First-principles data

[DFT (r2SCAN)] Hf2V2C3 [C2/m]: unit-cell parameter a = 10.69 Å, b-axis lattice constant = 3.150 Å, c-axis lattice parameter = 5.255 Å, ρ_calc = 9.745 g/cm^3, nearest-neighbor distance averaged over all atoms = 2.086 Å, β (conventional cell) = 107.5 degrees
[r2SCAN+rVV10] C6H4Cl2CuN2S [P21/m]: Cu 3d orbital occupancy per atom = 9.3, barycentre of the filled part of the Cu 3d band referenced to the valence band edge E_v = -2.32 eV, C 2p orbital occupancy per atom = 2.8, barycentre of the filled part of the C 2p band referenced to the valence band edge E_v = -5.00 eV, N 2p orbital occupancy per atom = 3.6, barycentre of the filled part of the N 2p band referenced to the valence band edge E_v = -5.32 eV
[r2SCAN+rVV10 with HSE06 band edges] vertical HfS2/SnSe2 heterostructure of monolayers: band offset CBM(HfS2) − CBM(SnSe2) = 0.197 eV
[hybrid DFT (HSE06)] HgGa4Sb4Te [R3m]: theoretical smallest valence-to-conduction band separation at the same k-point = 0.57 eV, theoretical E_g^SOC = 0.30 eV, theoretical E_g^dir (with SOC) = 0.30 eV
[r2SCAN + spin-orbit coupling] Sr2ScTaS6 [P21/c], free carriers (electrons) (remark: The undoped crystal's own electrons and holes change the coefficient by 10 μV/K or more up to 10¹⁸ per cm³ at 900 K, and the second set's often at heavier doping and lower temperature too. Those values hang on the gap, and on giving electrons and holes the same relaxation time. r2SCAN usually makes a gap too narrow. HSE06 gives these bands a gap of 1.62 eV): highest power factor normalised by the relaxation time at 300 K = 20 ×10¹⁰ W/(m K² s), highest power factor normalised by the relaxation time at 600 K = 44 ×10¹⁰ W/(m K² s), highest power factor normalised by the relaxation time at 900 K = 63 ×10¹⁰ W/(m K² s)
[PET-OMAD-S (machine-learned potential)] WGeO4 [I41md]: θ_D from elastic constants = 496.2 K
[r2SCAN+rVV10] Rb4Y3SbS8 [R-3m]: conduction-band effective mass parallel to the ab plane = 0.66 mₑ, electron m* (∥ c) = 0.73 mₑ
[DFT (r2SCAN)] BaPdSbO6 [P312]: spontaneous magnetization = 0.083 T, spin polarization at the Fermi level = -100 %
[r2SCAN+rVV10] KI [Pm-3m]: average K Bader charge = 0.83 e, average I Bader charge = -0.83 e
[DFT (r2SCAN)] Ca3Ag8In [R3m]: bulk modulus B = 66 GPa
[r2SCAN+rVV10] InSe3 [P1]: enthalpy of formation = -0.36 eV/atom
[DFT (r2SCAN)] largely disordered Hf3Ag/a-ZrO2 gate stack, with 7 interfacial O atoms per nm² (remark: a learned potential made the glass): work function of the separated electrode = 3.925 eV